Simulation summary

## Ag2MnSnSe4 (Pmn21)
r2SCAN+rVV10 results
arithmetic mean of the phonon frequencies: 127 1/cm
TD derived from the average phonon frequency: 244 K
largest gap in the vibrational density of states (VDOS): 12 1/cm
zero-point energy: 23.6 meV/atom
constant-volume specific heat capacity at 298 K: 0.272 J/(g K)